DFT results

compound & space group & functional & result \\
\hline
Cs3CeSb2Te6 & C2/m & r2SCAN+rVV10 shifted to the HSE06 gap & static refractive index n(0) 2.83; ε∞ 7.98; optical constant n at 589 nm 3.21; optical anisotropy Δn in the long-wavelength limit 0.263; birefringence value (Δn) at λ = 589 nm 0.440; photon energy at which the direct absorption coefficient reaches 1 μm⁻¹ 2.84 eV \\
Cs2TlSb7 & P-1, triclinic & r2SCAN+rVV10 & ρ_calc 4.76 g/cm3; decomposition energy ΔEd (compound minus competing phases) 68 meV atom⁻¹; cohesive energy 2.55 eV per atom \\
Ca2NiZn & Amm2, orthorhombic & DFT (r2SCAN) & small-sphere absorption in water over the 400–700 nm range 24 μm²/μm³; small-sphere absorption in water over the 700–1350 nm range 6.7 μm²/μm³ \\
LaAuGa3 & I4mm, tetragonal & DFT (r2SCAN) & calculated band gap including spin-orbit coupling 0.00 eV \\